crystal, space group, theory, magnetic moment on the titanium atom [Bohr magnetons], magnetic moment on the iridium atom [Bohr magnetons], magnetic moment on the oxygen atom [Bohr magnetons]
Sr2TiIrO6, Fm-3m, DFT (r2SCAN), -0.05, 0.44, 0.07